Within MS0, PdNiGaAl [P4mm] is found to have an average volume per atom of 12.9 Å³ per atom.
Within r2SCAN meta-GGA, Gd16O23 [P1] (remark: the magnetic order is undecided) is found to have a magnetic moment of 0.36 μ_B/atom.
Ra<sub>3</sub>CaU<sub>2</sub>O<sub>9</sub> [P-3m1] was studied in r²SCAN+U, where its absolute local spin moment on U including SOC equals 0.83 μ_B.
Sr<sub>2</sub>AlNbO<sub>6</sub> (strontium aluminum niobate) [Fm-3m] was studied in r2SCAN meta-GGA, where its magnetic moment equals 0.00 μ_B/atom.
Within r²SCAN+rVV10 shifted to the HSE06 gap, CsBr<sub>4</sub>Cl [I4<sub>1</sub>/amd] is found to have a static refractive index n(0) of 2.56, a clamped-ion dielectric permittivity ε(∞) of 6.55, a 589 nm refractive index of 3.87, a double refraction at long wavelengths of 1.302, a Δn(589 nm) of 2.962 and a lowest photon energy with direct absorption coefficient α<sub>dir</sub> ≥ 1 μm⁻¹ of 2.37 eV.
Within r2SCAN meta-GGA, Ti<sub>2</sub>Ni<sub>7</sub> [Fmmm] is found to have a near-Fermi-level density of states (DOS, window half-width ≈ 0.2 eV) of 0.950 states/eV per atom.
Within r²SCAN+rVV10 with HSE06 band edges, the La<sub>K</sub> defect in KLaTe<sub>2</sub> [R-3m] (remark: further charges may be stable) is found to have an unpaired electron number in the q = +2 state of 0.00 and an unpaired electron number in the q = +1 state of 1.
Fm-3m NiSi2(111) on Pmn21 AgCd2GaS4(100) was studied in r²SCAN+rVV10, where its shortest nearest-neighbor distance across the interface equals 2.19 Å and its dipole potential step across the interface equals 0.16 eV.